Computed values

Formula, Symmetry, Theory, Remark, Net magnetic moment per formula unit [μB]
monoclinic MnTiO4, P2/c, r²SCAN+U, -, 0.00
triclinic ZrCl3, P-1, r²SCAN+D4, -, 0.00
tetragonal Fe5Al3B2, P4/mbm, r²SCAN, -, 0.00
rhombohedral NaHoO2, R-3m, PBEsol+SOC, other calculations of this phase find no net moment, 3.87
hexagonal URuSn, P-62m, LDA, other calculations of this phase find no net moment, 1.22
cubic Pb2ScTaO6, -, r²SCAN+rVV10, -, 0.00
MnRu2NiAl4, Cmmm, RPBE, another spin order may be lower, 2.20
hexagonal Mg2Sn, P-62m, PBE, -, 0.00
monoclinic NaNiO2, P2/c, r²SCAN, -, 0.00
La2FeAlO6, P4/mmm, r²SCAN, another spin order may be lower, 4.71
orthorhombic Na3AlH4I2, Cmc21, PBE, -, 0.00
rock-salt HoS, -, r²SCAN+rVV10, 4f moments left out, 0.00
hexagonal TlCuAl2O4, P-6m2, WC, -, 0.16
NaCl, -, r²SCAN, -, 0.00
tetragonal Cr4Al5, I4/mmm, LDA, another spin order may be lower, 1.49
rhombohedral Y2VPt3, R-3m, HSE06, another spin order may be lower, 3.0
hexagonal Co4PdCu, P-6, HSE06, "doubtful: the cells may be in different spin or electronic states, so their differences needn't come from the stated change; another spin order may be lower", 8.37
Zr5CuIn3, P-62m, r²SCAN, -, 0.00
cubic IrTeBr, F-43m, optB86b-vdW, -, 0.00
tetragonal GdCu3O3, P-4, r²SCAN, -, 0.00
orthorhombic In24TaV7O56, Fmm2, r²SCAN, -, 0.00
monoclinic Ce3Pa2PuN6, C2/m, r²SCAN, -, 0.00
orthorhombic K2Pu2Cl7, Cmmm, r²SCAN+U, -, 11.0
Ca6RhCr3O12, R-3, r²SCAN, another spin order may be lower, 2.99